DFT results

ZnGaON (Pmc21)
functional: r2SCAN
V/N: 11.6 Å3/atom

La-Ru-Au compound La2RuAu (P4/mmm)
functional: r2SCAN
formation energy from the elements: -0.52 eV/atom

Br2CaI2In2 (C2/m)
functional: r2SCAN+rVV10 shifted to the HSE06 gap
threshold energy for direct absorption of 1 per micrometer: 3.52 eV
calculated blueshift of the absorption onset from the bandgap: 0.31 eV
threshold energy for direct absorption of 10 per micrometer: 3.70 eV
coefficient of direct absorption for 589 nm light: 0.00 per μm
theoretical maximum power conversion efficiency of a 0.5 μm thick solar cell from direct absorption: 1.1 %

MgP3SbSn2Zn (P1)
functional: SG4
V/N: 25.3 Å3/atom

Ba2Cu2S3O (Fmmm)
functional: r2SCAN
DOS near EF (about ±0.4 eV): 0.317 states/eV per atom
Voigt–Reuss–Hill shear modulus: 27.06 GPa
Young's modulus (Voigt–Reuss–Hill average): 70.87 GPa
Poisson's ratio (Voigt–Reuss–Hill average): 0.310
polycrystalline longitudinal elastic wave velocity vl: 4.520 km s⁻¹
transverse wave speed cT in a polycrystalline solid: 2.373 km s⁻¹

Al3As2P (P3m1), at 3 GPa
functional: HSE06+BSE
refractive index at λ = 589 nm from the Bethe–Salpeter equation: 3.223

Y3ScO6 (yttrium scandium oxide) (Ia-3)
functional: r2SCAN
formation energy from the elements: -3.84 eV/atom

CsHfPS5 (P-1)
functional: r2SCAN+rVV10
formation energy from the elements: -1.22 eV/atom